Formula & Symmetry & Theory & net spin moment with SOC [μB per formula unit] \\
\hline
ZrV4W & F-43m & r2SCAN & 0.54 \\